Computed values

Within r2SCAN meta-GGA, rhombohedral cadmium sulfide (CdS) (R3m) is found to have a unit cell volume (hexagonal axes) of 914.1 Å³, a number of atoms in the cell of 36 and a volume per atom of 25.39 Å³. MgCdAg2 (Fm-3m) was studied in PET-MAD-S 1.6 (machine-learned potential), where its unit-cell volume equals 293.2 Å³ and its number of formula units Z equals 4. Within r2SCAN meta-GGA, tetragonal NbRuPtIr (P4mm) is found to have a volume of the conventional unit cell (4 atoms) of 60.76 Å³. Within r2SCAN meta-GGA, hexagonal NaCaLuH$_{6}$ (P$\bar{6}$) is found to have a unit-cell volume of 96.84 Å³ and a number of atoms in the cell of 9. monoclinic Sn$_{3}$Pb$_{3}$S$_{2}$Te$_{4}$ (Pm) was studied in DFT (PBEsol), where its unit cell volume equals 356.7 Å³ and its number of formula units Z equals 1. monoclinic La$_{3}$GaSb (P2$_{1}$/m) was studied in r2SCAN+rVV10, where its cell volume (10 atoms) equals 319.0 Å³. rhombohedral magnesium germanium arsenide (MgGeAs$_{2}$) (R$\bar{3}$m) was studied in r2SCAN meta-GGA, where its cell volume (hexagonal axes) equals 238.8 Å³ and its number of formula units Z equals 3. TiReS2Se2 (P3m1) was studied in rev-vdW-DF2, where its conventional cell volume equals 117.5 Å³, its number of formula units Z equals 1 and its volume per atom equals 19.59 Å³. Within N12, monoclinic Au$_{2}$AsPO$_{8}$ (C2) (remark: doubtful: it relaxed to a cell whose proportions differ from the given one's by over 8%) is found to have a cell volume of 373.5 Å³, a number of formula units Z of 2 and a volume per atom of 15.56 Å³. SrSO4 (I41/amd) was studied in DFT-LDA, where its unit-cell volume equals 320.9 Å³ and its number of formula units Z equals 4. cubic CaAg$_{2}$In (Fm$\bar{3}$m) was studied in DFT (PBEsol), where its cell volume equals 332.2 Å³ and its number of atoms in the cell equals 16. Within HSE06 hybrid DFT, rhombohedral Pt$_{3}$Mn$_{4}$ (R3) (remark: not the ground state) is found to have a unit cell volume (hexagonal axes, 21 atoms) of 338.5 Å³. Within r2SCAN meta-GGA, KZnAs (P4/nmm) is found to have a conventional cell volume of 145.4 Å³ and a number of formula units Z of 2. monoclinic Co$_{3}$Ge$_{2}$ (C2/m) was studied in MACE-MPA-0 (machine-learned potential), where its cell volume equals 129.0 Å³ and its number of formula units Z equals 2. Na7Co2O6 (C2/c) was studied in revPBE, where its volume of the conventional unit cell (Z = 4) equals 923.4 Å³. monoclinic AuAlSnTe$_{4}$ (C2) was studied in HSE06+D3, where its conventional cell volume (Z = 2) equals 427.7 Å³.